{"formula": "CuCo3Cr4O12", "sg": "R3", "xc": "PBE+U", "volume of the unit cell (hexagonal axes) [Å³]": 607.2, "number of atoms in the cell": 60}
{"formula": "CGeSi10Sn4", "sg": "Pm, no. 6", "xc": "GFN1-xTB (tight binding)", "volume of the conventional unit cell (16 atoms) [Å³]": 349.4, "volume per atom [Å³]": 21.84}
{"formula": "NaAg2InCl6", "sg": "R3", "xc": "r2SCAN+D3(BJ)", "volume of the unit cell (hexagonal axes) [Å³]": 711.9, "number of atoms in the cell": 30}
{"formula": "BaMn2P2", "sg": "I4/mmm, no. 139", "xc": "RPBE", "unit cell volume (10 atoms) [Å³]": 211.2}
{"formula": "AuCu4Zr", "sg": "F-43m, no. 216", "xc": "HSE06", "unit-cell volume [Å³]": 337.5, "number of atoms in the cell": 24}
{"formula": "Co4Ta", "sg": "I4/m, no. 87", "xc": "MACE-MPA-0 (machine-learned potential)", "remark": "doubtful: it relaxed to a cell whose proportions differ from the given one's by over 8%", "volume of the unit cell [Å³]": 120.5, "number of formula units Z": 2, "volume per atom [Å³]": 12.05}
{"formula": "KCdCl3", "sg": "Pnma", "xc": "r2SCAN+rVV10", "volume of the unit cell [Å³]": 516.2, "number of atoms in the cell": 20}
{"formula": "BrOSb", "sg": "P4/nmm, no. 129", "xc": "PBE+D3(BJ)", "unit cell volume [Å³]": 119.1, "number of formula units Z": 2, "volume per atom [Å³]": 19.86}
{"formula": "AsGaInSb", "sg": "P2221, no. 17", "xc": "LDA", "volume of the unit cell [Å³]": 219.9, "number of formula units Z": 2}
{"formula": "Be3Se4Zn", "sg": "I-42m, no. 121", "xc": "r2SCAN", "cell volume [Å³]": 295.7, "number of atoms in the cell": 16}
{"formula": "B2NSb", "sg": "P-6m2, no. 187", "xc": "rev-vdW-DF2", "conventional cell volume (4 atoms) [Å³]": 62.87}
{"formula": "monoclinic ZrO2", "sg": "P21/c", "xc": "rigid-ion Morse (force field)", "conventional cell volume (Z = 4) [Å³]": 141.6}
{"formula": "AgAuIn2Zr8", "sg": "C2/m, no. 12", "xc": "r2SCAN", "conventional cell volume [Å³]": 520.2, "number of atoms in the cell": 24}
{"formula": "Hf3Lu4O12", "sg": "P-1, no. 2", "xc": "PBEsol", "unit cell volume (Z = 1) [Å³]": 237.2}
{"formula": "Co4GeSi3", "sg": "R3", "xc": "LDA", "volume of the conventional unit cell (hexagonal axes, 24 atoms) [Å³]": 254.7, "volume per atom [Å³]": 10.61}
{"formula": "Si2CSn", "sg": "Pmm2", "xc": "PBE", "volume of the conventional unit cell (Z = 1) [Å³]": 71.53}
{"formula": "Ni7Si2V6", "sg": "Fd-3m, no. 227", "xc": "PBE", "unit-cell volume [Å³]": 1458, "number of formula units Z": 8, "volume per atom [Å³]": 12.15}
{"formula": "CaNb2O6Sr", "sg": "P4mm, no. 99", "xc": "PBE", "cell volume (10 atoms) [Å³]": 133.3}
{"formula": "Al2GeSc", "sg": "I4/mmm, no. 139", "xc": "r2SCAN", "unit cell volume [Å³]": 138.6, "number of atoms in the cell": 8}
{"formula": "Bi4Pd5", "sg": "I4/m, no. 87", "xc": "r2SCAN", "unit cell volume (Z = 2) [Å³]": 414.2, "volume per atom [Å³]": 23.01}
{"formula": "B2GeMgO6", "sg": "R-3, no. 148", "xc": "PBEsol", "unit cell volume (hexagonal axes) [Å³]": 262.0, "number of atoms in the cell": 30, "volume per atom [Å³]": 8.734}
{"formula": "AsGaO4", "sg": "P21/c, no. 14", "xc": "rSCAN", "volume of the conventional unit cell [Å³]": 114.0, "number of formula units Z": 2}
{"formula": "Hf3ZrMo2N6", "sg": "P-6m2", "xc": "PBEsol", "cell volume [Å³]": 130.8, "number of atoms in the cell": 12, "volume per atom [Å³]": 10.90}
{"formula": "Zn6ZrO8", "sg": "Fm-3m", "xc": "MACE-MPA-0 (machine-learned potential)", "conventional cell volume [Å³]": 675.5, "number of formula units Z": 4}
{"formula": "Mg2O3Zn", "sg": "Immm, no. 71", "xc": "PET-OMat-S (machine-learned potential)", "conventional cell volume [Å³]": 117.9, "number of atoms in the cell": 12, "volume per atom [Å³]": 9.828}
{"formula": "LiCaOCl", "sg": "P63mc", "xc": "r2SCAN", "unit cell volume [Å³]": 137.0, "number of atoms in the cell": 8}
{"formula": "LaYPt4Ga4", "sg": "P4mm", "xc": "PBEsol", "unit-cell volume (10 atoms) [Å³]": 184.7, "volume per atom [Å³]": 18.47}
{"formula": "As2CaCd2", "sg": "P-3m1, no. 164", "xc": "r2SCAN", "cell volume (5 atoms) [Å³]": 121.4}
{"formula": "Ag2AuInLa4", "sg": "R-3m, no. 166", "xc": "BEEF-vdW", "conventional cell volume (hexagonal axes, Z = 3) [Å³]": 699.5}
{"formula": "In4Ni", "sg": "I4/mmm, no. 139", "xc": "PBEsol", "cell volume V (Z = 2) [Å³]": 210.9, "volume per atom [Å³]": 21.09}
{"formula": "O8Si3Zr", "sg": "Cmmm, no. 65", "xc": "r2SCAN", "unit cell volume (Z = 2) [Å³]": 216.2, "volume per atom [Å³]": 9.009}
{"formula": "MgSc2Sn", "sg": "P4/mmm", "xc": "HSE06", "volume of the conventional unit cell [Å³]": 88.87, "number of formula units Z": 1}